Simulation summary

- HfAg₉ intermetallic (C2/m): r2SCAN meta-GGA mean atomic volume 17.6 Å3/atom
- ZrMo₂N₃ (zirconium molybdenum nitride) (P4/nmm): r2SCAN meta-GGA mean atomic volume 10.7 Å3/atom
- Sc3Pt2 (P-3m1): r2SCAN meta-GGA net spin moment 0.00 μB/atom
- Al₂SrGeO₆ (C2/c), V_Sr: HSE06 hybrid DFT (remark: further charges may be stable) trap level Et − Ev (0/-) 1.01 eV, trap depth Ec − Et (0/-) 4.60 eV, trap level Et − Ev (-/2-) 1.22 eV, trap depth Ec − Et (-/2-) 4.39 eV